| Formula | Symmetry | Theory | Conduction-band effective mass parallel to the ab plane [m_e] | Electron m* (∥ c) [m_e] |
|---|---|---|---|---|
| CsRbNiH6 | P3m1 | r2SCAN+rVV10 | 0.74 | 1.1 |
| Tl2YInCl6 | R3 | r2SCAN+rVV10 | 4.2 | 0.59 |